Computed values

CaAgGe2 [Pnma] | GGA-PBEsol | D(E) averaged from about 0.4 eV below to about 0.4 eV above E_F 0.271 states/eV per atom | shear modulus (VRH average) 26.93 GPa | aggregate Young's modulus Y (VRH) 70.34 GPa | Poisson's ratio (Voigt–Reuss–Hill average) 0.306 | longitudinal sound velocity v_l (polycrystalline) 4.045 km/s | transverse sound velocity v_t of the polycrystalline aggregate 2.139 km/s